- MoScF₆ [Fm3̄m, no. 225]: r²SCAN+U average Bader volume of Sc 8.1 Å3, average Bader volume of Mo 12.9 Å3, average Bader volume of F 16.3 Å3
- Ti₂BaTeO₈ [C2/m, no. 12]: r²SCAN average Bader volume of Ba 26.3 Å3, average Bader volume of Ti 8.6 Å3, average Bader volume of Te 8.2 Å3, average Bader volume of O 17.1 Å3
- NpF4 [C2/c]: r²SCAN+U average Bader volume of Np 15.3 Å3, average Bader volume of F 14.5 Å3
- GaSc₄C₂Sb [P6̄m2, no. 187]: r²SCAN average Bader volume of Sc 10.8 Å3, average Bader volume of Ga 30.1 Å3, average Bader volume of C 18.0 Å3, average Bader volume of Sb 31.6 Å3
- Al₉Pd₃Ba₂ [C2/c, no. 15]: r²SCAN average Bader volume of Ba 23.9 Å3, average Bader volume of Pd 29.3 Å3, average Bader volume of Al 14.6 Å3
- SnNi₂Zr₂ [P4/mbm, no. 127]: r²SCAN average Bader volume of Zr 14.2 Å3, average Bader volume of Ni 16.8 Å3, average Bader volume of Sn 23.5 Å3
- C₁₁H₁₁I₂N₅O₄ [C2/c, no. 15]: r²SCAN+rVV10 average Bader volume of C 7.3 Å3, average Bader volume of H 6.0 Å3, average Bader volume of O 18.6 Å3, average Bader volume of N 14.1 Å3, average Bader volume of I 39.4 Å3
- CoSrB [P4/nmm, no. 129]: r²SCAN+rVV10 average Bader volume of Sr 25.5 Å3, average Bader volume of Co 12.1 Å3, average Bader volume of B 17.8 Å3
- ZrAu3Zn6 [P21/m]: r²SCAN average Bader volume of Zr 15.4 Å3, average Bader volume of Au 22.4 Å3, average Bader volume of Zn 13.9 Å3
- Zr₃Hf₄N₈ [C2/m, no. 12]: r²SCAN average Bader volume of Hf 10.8 Å3, average Bader volume of Zr 11.3 Å3, average Bader volume of N 13.6 Å3
- ZnMgBaSi₂ [I4̄m2, no. 119]: r²SCAN average Bader volume of Ba 25.9 Å3, average Bader volume of Mg 6.8 Å3, average Bader volume of Zn 18.6 Å3, average Bader volume of Si 29.5 Å3
- Zn₄Sr₂Ge₃Si [P4̄m2, no. 115]: r²SCAN average Bader volume of Sr 18.7 Å3, average Bader volume of Zn 16.5 Å3, average Bader volume of Ge 24.4 Å3, average Bader volume of Si 22.4 Å3
- Zn₂Ba₃As₄ [C2/m, no. 12]: r²SCAN+rVV10 average Bader volume of Ba 27.4 Å3, average Bader volume of Zn 16.4 Å3, average Bader volume of As 33.4 Å3
- BiIn₂As [I4̄2d, no. 122]: r²SCAN+rVV10 average Bader volume of In 26.7 Å3, average Bader volume of Bi 43.2 Å3, average Bader volume of As 33.8 Å3
- C₈H₆BrN₃S [P2₁/c, no. 14]: r²SCAN+rVV10 average Bader volume of C 10.1 Å3, average Bader volume of H 5.4 Å3, average Bader volume of N 14.5 Å3, average Bader volume of S 25.4 Å3, average Bader volume of Br 35.9 Å3
- ZnPd₅Sc₆ [Cmmm, no. 65]: r²SCAN average Bader volume of Sc 11.1 Å3, average Bader volume of Pd 25.5 Å3, average Bader volume of Zn 21.5 Å3